Simulation summary

r²SCAN gives ZnInON [Pmc21] a Zn RMS displacement per axis at 298 K of 0.085 Å, an In RMS displacement per axis at 298 K of 0.080 Å, an O RMS displacement per axis at 298 K of 0.083 Å and a N RMS displacement per axis at 298 K of 0.084 Å.
HSE06 with spin–orbit coupling gives GaAs/In0.4375Al0.5625As0.375P0.625 (substrate: GaAs(001)) a conduction band step from GaAs to In0.4375Al0.5625As0.375P0.625 of 0.191 eV, a valence band step from In0.4375Al0.5625As0.375P0.625 to GaAs of 0.523 eV, a calculated band gap of GaAs of 1.304 eV and a calculated band gap of In0.4375Al0.5625As0.375P0.625 of 2.019 eV.
r²SCAN predicts that LaIrSe3 [Pnma] has a volume per atom of 22.4 A^3/atom.
r2SCAN with spin–orbit coupling predicts that Ag2O3 [Fdd2] has a r2SCAN E_g w/ SOC of 0.70 eV.